Calculated properties

Rb4NaNi3F12 [Im-3m]
functional: r²SCAN+U
magnetic moment: 0.00 μB per formula unit